Computed values

ordered Ga0.5Al0.5P (P3m1, No. 156) by PBEsol+D3(BJ) -> unit-cell volume (12 atoms) 241.1 Å³
Ca2CoFeO6 (P21/c, No. 14) by r²SCAN+U -> volume of the unit cell (Z = 2) 214.0 Å³
LiI·6H2O (R-3, No. 148) by r²SCAN+D3 -> cell volume (hexagonal axes, Z = 3) 597.6 Å³
AuInPd2 (P4/mmm, No. 123) by DFT-r2SCAN -> cell volume (4 atoms) 67.34 Å³, volume per atom 16.83 Å³
half-Heusler NbRhSn by DFT (LDA) -> volume of the unit cell 225.2 Å³, number of formula units Z 4
Hg3ZnS2Te2 (P3m1, No. 156) by SevenNet-0 (machine-learned potential) -> unit-cell volume 241.1 Å³, number of formula units Z 1
CsBa4Ge5 (Cmcm, No. 63) by r²SCAN+rVV10 -> unit cell volume (Z = 4) 1342 Å³
RbAuI3 (I4/mmm, No. 139) by HSEsol -> unit cell volume 798.6 Å³, number of atoms in the cell 20, volume per atom 39.93 Å³
ordered Sn0.25Ge0.5Si0.25O2 (Pm, No. 6) by MACE-MPA-0+D3(BJ) (machine-learned potential) -> unit cell volume 117.7 Å³, number of atoms in the cell 12
orthorhombic silicon diselenide by OFR2 -> unit cell volume (Z = 4) 341.2 Å³
KRuO3 (R-3, No. 148) by DFT-HSE06 -> unit-cell volume (hexagonal axes) 436.2 Å³, number of atoms in the cell 30
MgCdPo2 (R3m, No. 160) by DFT-r2SCAN -> unit cell volume (hexagonal axes) 450.7 Å³, number of formula units Z 3
La5RuSn3 (P63/mcm, No. 193) by DFT-r2SCAN -> unit cell volume (18 atoms) 571.3 Å³
ordered Hf0.5Zr0.5WN2 (I-4m2, No. 119) by DFT-r2SCAN -> unit-cell volume (16 atoms) 174.7 Å³
In3PAs2 (I-4m2, No. 119) by GFN1-xTB (tight binding) -> unit cell volume 330.4 Å³, number of atoms in the cell 12, volume per atom 27.53 Å³
RhAsSe (P213) by DFT-r2SCAN -> volume of the conventional unit cell (Z = 4) 212.8 Å³, volume per atom 17.73 Å³
Zn2PtO4 (Cmmm, No. 65) by DFT-r2SCAN -> volume of the conventional unit cell (14 atoms) 160.3 Å³
sodium diselenide (NaSe) (P63/mmc, No. 194) by DFT-r2SCAN -> cell volume 201.6 Å³, number of atoms in the cell 8, volume per atom 25.20 Å³
Mg3MnO4 (Cmmm, No. 65) by DFT-PBEsol -> cell volume (Z = 2) 155.1 Å³
Fe4Pt3Pd (P-1, No. 2) by DFT-r2SCAN -> unit-cell volume 110.9 Å³, number of atoms in the cell 8
ordered ZnS0.25Se0.5Te0.25 (Amm2, No. 38) by DFT-r2SCAN -> cell volume V (16 atoms) 373.4 Å³, volume per atom 23.34 Å³
Sr2ZrRuO6 (Fm-3m, No. 225) by DFT-r2SCAN -> cell volume V 523.9 Å³, number of atoms in the cell 40
CaFe2Al3 (P4/mmm) by DFT-HSE06 -> unit-cell volume 100.4 Å³, number of formula units Z 1
hafnium silicate (HfSiO4) (Cmmm, No. 65) by SevenNet-l3i5+D3(BJ) (machine-learned potential) -> unit-cell volume 122.3 Å³, number of atoms in the cell 12
Cs3Nb2Cl15 (P321, No. 150) by r²SCAN+rVV10 -> conventional cell volume 670.8 Å³, number of atoms in the cell 20
Ni6IrAl6Si2 (R-3m) by DFT-r2SCAN -> unit cell volume (hexagonal axes, 45 atoms) 556.6 Å³, volume per atom 12.37 Å³
boron monosulfide (BS) (R3m, No. 160) by vdW-DF-cx -> unit-cell volume (hexagonal axes) 163.4 Å³, number of formula units Z 6
Hf2O (P-31m, No. 162) by DFT-r2SCAN -> conventional cell volume (Z = 3) 137.3 Å³, volume per atom 15.26 Å³
TiVGe2Si2 (F222, No. 22) by DFT-PBEsol -> unit-cell volume 336.6 Å³, number of formula units Z 4
RbHfAsSe (Pmmn, No. 59) by DFT-r2SCAN -> unit cell volume 255.1 Å³, number of formula units Z 2, volume per atom 31.89 Å³
Y2GaN3 (I4/mmm, No. 139) by DFT-r2SCAN -> unit cell volume (Z = 2) 160.0 Å³
Cd5STe4 (R3m, No. 160) by PET-OMat-S (machine-learned potential) -> cell volume (hexagonal axes) 1026 Å³, number of formula units Z 3, volume per atom 34.21 Å³